{"formula": "Ga3AlBAs5", "sg": "R3m, rhombohedral", "xc": "HISS+SOC", "volume of the conventional unit cell (hexagonal axes, 30 atoms) [Å³]": 620.6}
{"formula": "Ta2TiVC4", "sg": "C2/m, monoclinic", "xc": "DFT (PBE)", "unit cell volume (16 atoms) [Å³]": 166.3, "volume per atom [Å³]": 10.40}
{"formula": "ordered In0.5Ga0.5P", "sg": "P3m1, trigonal", "xc": "DFT (PBEsol)", "conventional cell volume (4 atoms) [Å³]": 90.41, "volume per atom [Å³]": 22.60}
{"formula": "InGaAlP3", "sg": "Imm2, orthorhombic", "xc": "GFN1-xTB (tight binding)", "unit cell volume [Å³]": 277.7, "number of atoms in the cell": 12}
{"formula": "Na2SiTeO6", "sg": "P-1", "xc": "DFT (r2SCAN)", "unit cell volume [Å³]": 228.2, "number of formula units Z": 2}
{"formula": "CaRhIn2", "sg": "Cmcm, orthorhombic", "xc": "DFT (r2SCAN)", "unit cell volume (16 atoms) [Å³]": 355.4}
{"formula": "TiAgZnSn", "sg": "P4mm, tetragonal", "xc": "DFT (PBEsol)", "volume of the unit cell [Å³]": 69.57, "number of formula units Z": 1, "volume per atom [Å³]": 17.39}
{"formula": "AuSb4P5", "sg": "P1, triclinic", "xc": "r2SCAN+rVV10", "unit cell volume (Z = 8) [Å³]": 1970, "volume per atom [Å³]": 24.62}